Simulation summary

Ni4Ti2ZrSb4 in No. 121, electrons as charge carriers | r2SCAN with spin–orbit coupling (remark: The undoped crystal's own electrons and holes change the coefficient by 10 μV/K or more up to 10¹⁸ per cm³ at 600 K and up to 10¹⁹ at 900 K, and the second set's often at heavier doping and lower temperature too. Those values hang on the gap, and on giving electrons and holes the same relaxation time. HSE06 gives these bands a gap of 0.92 eV) | Seebeck coefficient at 300 K (doping 1e+18 per cm³): -600 μV/K | Seebeck coefficient at 300 K (doping 1e+19 per cm³): -403 μV/K | Seebeck coefficient at 300 K (doping 1e+20 per cm³): -214 μV/K | Seebeck coefficient at 300 K (doping 1e+21 per cm³): -67 μV/K
SrRhPtGe2 in I-4m2 | r²SCAN | states at the Fermi level: 0.69 per eV per atom
ordered TiNiGe0.75Si1.25 in No. 6, Co_Ni (site 1 of 4), 1/8 substitution | r²SCAN | density of states within about 0.4 eV of the Fermi level: 0.605 states/eV per atom
CoMoTaTi in No. 216 | r2SCAN+SOC | calculated band gap: 0.00 eV
tetragonal Mo2B (101) on monoclinic Bi2Se3O10 (100) | r2SCAN+rVV10 (remark: this method failed a lab check: work of separation) | work of separation: 3.16 J/m²
C9H15ClN2O3 in No. 4 | r2SCAN+rVV10 | bulk over shear modulus: 3.46 | longitudinal sound speed: 3.96 km/s | transverse sound speed: 1.81 km/s | mean sound speed: 2.04 km/s | Debye temperature: 289 K | minimum lattice thermal conductivity: 0.95 W/(m K)
SnGaTi4 in No. 187, (11-20) biaxial strain, ε∥ = -4.5%, ε⊥ = 0 | PET-OMAD-S (machine-learned potential) | lowest optical phonon at the zone centre (negative if imaginary): 88.92 cm⁻¹
HgAg4Ge2S7 in No. 9 | r2SCAN+rVV10 | density: 5.36 g/cm³ | energy above competing phases: 4 meV/atom | cohesive energy: 3.36 eV/atom; vs measured: density 5.321 g/cm³ (monoclinic, calculated from X-ray cell)
amorphous As23Sb34Se43 | r2SCAN+rVV10 (remark: a learned potential made the glass) | density: 5.226 g/cm³ | Young's modulus: 22.598 GPa | mean coordination: 2.667 | mean bond length: 2.621 Å | formation energy: -0.075 eV/atom
CdZn5S5Se in P3m1 | PET-OMAD-S (machine-learned potential) | lowest optical phonon at the zone centre (negative if imaginary): 33.24 cm⁻¹
Sn2PaNa3Te6 in No. 12, 119Sn Mössbauer effect | r2SCAN+rVV10 | isomer shift against CaSnO3 or SnO2 (Sn): 3.66 mm/s | quadrupole splitting (Sn): 0.10 mm/s | field gradient Vzz (Sn): -1.24 ×10²¹ V/m² | field gradient's asymmetry (Sn): 0.17
P-43m Cu3TaTe4(100) on Pm-3m ScF3(110), fit 2 | r2SCAN+rVV10 | work of separation: 0.331 J/m² | shortest distance across: 1.93 Å | interface dipole: -1.67 eV
(010) SnCu2Te3 surface in No. 44, Te termination above Cu | r2SCAN+rVV10 | work function: 4.55 eV
Ni2PtTe3Se3 in No. 146 | r2SCAN+rVV10 | calculated band gap: 0.00 eV
Nd4N2Te3 in Pnma | r2SCAN+rVV10 | vibrational free energy (50 K): 34 meV/atom | vibrational free energy (100 K): 28 meV/atom | vibrational free energy (200 K): 5 meV/atom | vibrational free energy (298 K): -28 meV/atom | vibrational free energy (600 K): -171 meV/atom | vibrational free energy (1000 K): -419 meV/atom
AlNbTi4 in No. 63 | r²SCAN | calculated band gap: 0.00 eV
Sc2HfS4 in Cmmm, (010) surface | r²SCAN | work function: 4.01 eV
ZrTh3Sr4N8 in No. 166 | r²SCAN | volume: 17.3 Å³/atom
V4CuSe8 in No. 216 | r²SCAN | net moment: 0.46 μB/atom
Al3CoW2 in No. 166, -3% isotropic strain within the (0001) plane | GGA-PBEsol | density of states within about 0.2 eV of the Fermi level: 0.303 states/eV per atom | energy relative to the unstrained cell: 35.84 meV/atom | mean in-plane stress, positive in tension: -14.86 GPa
ZrHf3O in No. 8 | Meep, on r2SCAN | wire-grid extinction ratio at 365 nm: 27.5 dB | wire-grid transmittance at 365 nm: 67 %
Hf5GaSb3 in P63/mcm | r²SCAN | mean Bader basin volume (Hf): 16.1 Å³ | mean Bader basin volume (Ga): 19.9 Å³ | mean Bader basin volume (Sb): 27.8 Å³
WSrON2 in No. 29 | r²SCAN | strongest infrared line: 772 cm-1 | strongest infrared line's intensity: 1704 km/mol | total infrared intensity: 10233 km/mol | highest polar longitudinal frequency: 1032 cm-1
Mo2InCuO8 in No. 15, absolute temperature 600 K | r²SCAN | frequency below which heat is carried in 100 nm grains (50%): 70 cm-1 | frequency below which heat is carried in 100 nm grains (90%): 331 cm-1